Computed values

Crystal; Symmetry; Theory; Result
AgCo2O4; C2/m; r²SCAN+U; ΔHf -0.93 eV atom⁻¹
Y3Au2Al7; Cmmm; r²SCAN; "Im ε_inter at ħω = 3 eV 14; Im ε_inter at ħω = 5 eV 8.4"
Sr2LaAu6; P6/mmm; r²SCAN; "intensity reflection coefficient at 450 nm 36 %; intensity reflection coefficient at 550 nm 48 %; intensity reflection coefficient at 633 nm 45 %; intensity reflection coefficient at 650 nm 45 %"
Co(BF4)F; C2/c; r²SCAN+U and HSE06; frequency of the highest polar LO mode 1150 1/cm